DFT results

We ran r2SCAN on Ba1 Ra1 Se3 Sr1 (#12) and found that its atomic volume is 35.8 Å³ per atom.